r2SCAN+SOC gives Ba2Ca2OSe2F2 [I4/mmm, tetragonal] a valence-band spin splitting Δv of 0.00 meV, a linear spin-splitting coefficient for holes of 0.00 eV Å, a SOC-induced conduction-band spin splitting of 0.00 meV and a coefficient α of the linear-in-k spin splitting in the conduction band of 0.00 eV Å.
r2SCAN+SOC gives LaScGeO5 [C2/c] a valence-band spin splitting Δv of 0.00 meV, a linear spin-splitting coefficient for holes of 0.00 eV Å, a SOC-induced conduction-band spin splitting of 0.00 meV and a coefficient α of the linear-in-k spin splitting in the conduction band of 0.00 eV Å.
r2SCAN+SOC gives KSnO(PO4) [Pna21] a valence-band spin splitting Δv of 0.00 meV and a SOC-induced conduction-band spin splitting of 0.00 meV.
r2SCAN+SOC gives Ge3H [R-3m, rhombohedral] a valence-band spin splitting Δv of 0.00 meV, a linear spin-splitting coefficient for holes of 0.00 eV Å, a SOC-induced conduction-band spin splitting of 0.00 meV and a coefficient α of the linear-in-k spin splitting in the conduction band of 0.00 eV Å.
r2SCAN+SOC predicts that (H3O)2SnCl6·8H2O [P21/c] has a valence-band spin splitting Δv of 0.00 meV, a linear spin-splitting coefficient for holes of 0.00 eV Å, a SOC-induced conduction-band spin splitting of 0.00 meV and a coefficient α of the linear-in-k spin splitting in the conduction band of 0.00 eV Å.
r2SCAN+SOC predicts that Ba3PbHf2O9 [P-3m1, trigonal] has a valence-band spin splitting Δv of 0.00 meV, a linear spin-splitting coefficient for holes of 0.00 eV Å, a SOC-induced conduction-band spin splitting of 0.00 meV and a coefficient α of the linear-in-k spin splitting in the conduction band of 0.00 eV Å.
r2SCAN+SOC predicts that AuAsTe [Pca2_1, orthorhombic] has a valence-band spin splitting Δv of 3 meV and a SOC-induced conduction-band spin splitting of 13 meV.
r2SCAN+SOC predicts that SrGa2B2O7 [Cmcm] has a valence-band spin splitting Δv of 0.00 meV, a linear spin-splitting coefficient for holes of 0.00 eV Å, a SOC-induced conduction-band spin splitting of 0.00 meV and a coefficient α of the linear-in-k spin splitting in the conduction band of 0.00 eV Å.